YbGa2 in P63/mmc, hexagonal; r2SCAN; CIELAB lightness L* 84; CIELAB red-green coordinate a* -4; b* coordinate in CIELAB colour space 1; C* value in CIELAB color space 5
NiIrCuGa in F-43m, cubic; r2SCAN (remark: metallic, and in good metals electrons carry most of the heat); ratio of bulk modulus to shear modulus 3.61; longitudinal acoustic velocity 4.85 km s⁻¹; transverse wave speed c_T 2.18 km s⁻¹; Debye velocity 2.46 km s⁻¹; θ_D 316 K; minimum lattice thermal conductivity 0.95 W/mK
SrTl in Pm-3m; r2SCAN; elastic constant C11 45.6 GPa; elastic constant C12 22.5 GPa; elastic constant C44 26.7 GPa
Mg8LaZn4 in I4/mmm, Al substituting for Zn (site 1 of 2), 1 in 16; HSE12s (remark: doubtful); density of states N(E) averaged over approximately E_F ± 0.4 eV 0.278 states/eV per atom
ordered Hf0.2Ti0.8Mn in P4/mmm, tetragonal; r2SCAN; CIELAB lightness L* 71; CIELAB red-green coordinate a* 3; b* coordinate in CIELAB colour space -2; C* value in CIELAB color space 4
TiNb2C3 in P-3m1, spin-orbit: if heavy; r2SCAN with the coupling to phonons; Sommerfeld coefficient γ (r2SCAN, SOC-corrected where applicable) 7.79 mJ/(mol K²)
C6H12O4S in P21; r2SCAN+rVV10; shear modulus of elasticity 11.3 GPa; Young's modulus E 28.8 GPa; Poisson's ratio ν 0.28; ρ 1.67 g/cm3; modulus of hydrostatic compression 20.1 GPa; elastic anisotropy (universal index) 1.1
SrYCuTeS2 in Cmcm, holes; HSE06 + spin-orbit coupling; maximum PF/τ at room temperature 10 ×10¹⁰ W/(m K² s); maximum PF/τ at 600 K 19 ×10¹⁰ W/(m K² s); maximum PF/τ at 900 K 27 ×10¹⁰ W/(m K² s)
Y6O6(CN2)2Se in P-3m1; r2SCAN; ρ 4.65 g/cm3; energy relative to competing phases 5 meV/atom; cohesive energy per atom 6.80 eV per atom
magnesium monoxide in Fm-3m, cubic, vacancy on the O sublattice adjacent to Ti at the Mg position (V_O–Ti_Mg); HSE06 (remark: Ti_Mg–v_O(+4) may not be converged); binding energy for (Ti_Mg-V_O)•••• formed from Ti_Mg•• + V_O•• (energy cost of separating the pair) -1.92 eV
FrCdI3 in Pm-3m, cubic; r2SCAN; volume per atom 43.1 Å^3/atom
BaRh2Ge2 in Fddd, orthorhombic; r2SCAN; optical reflectivity R at 450 nm 38 %; optical reflectivity R at 550 nm 38 %; optical reflectivity R at 633 nm 42 %; optical reflectivity R at 650 nm 42 %
Cu2CdSiSe2S2 in Fmm2, orthorhombic; r2SCAN + spin-orbit coupling (remark: The undoped crystal's own electrons and holes change the coefficient by 10 μV/K or more up to 10¹⁸ per cm³ at 900 K, and the second set's often at heavier doping and lower temperature too. Those values hang on the gap, and on giving electrons and holes the same relaxation time. r2SCAN usually makes a gap too narrow. HSE06 gives these bands a gap of 1.86 eV); a-axis electrical conductivity per relaxation time σ/τ of the undoped material at 600 K 0.00017 ×10¹⁸ per Ω m s; a-axis electrical conductivity per relaxation time σ/τ of the undoped material at 900 K 0.012 ×10¹⁸ per Ω m s; ratio of b-axis electrical conductivity to relaxation time at 600 K without doping 0.00017 ×10¹⁸ per Ω m s; ratio of b-axis electrical conductivity to relaxation time at 900 K without doping 0.012 ×10¹⁸ per Ω m s; c-axis electrical conductivity per relaxation time σ/τ of the undoped material at 600 K 0.00016 ×10¹⁸ per Ω m s; c-axis electrical conductivity per relaxation time σ/τ of the undoped material at 900 K 0.011 ×10¹⁸ per Ω m s
Cs2HgSnS4 in Pbca, orthorhombic; HSE06; calculated direct gap E_g^dir 3.07 eV
K2SnMg2Te4 in C2/m, monoclinic, on the lattice of Tl2SnMg2Te4; PET-OMat-S (machine-learned potential); softest optical mode frequency at q = 0 (negative if unstable) 37.65 cm⁻¹
SrCaAu4Zn2 in R-3m, rhombohedral; r2SCAN; ε_2^inter(3 eV) 4.3; ε_2^inter(5 eV) 5.0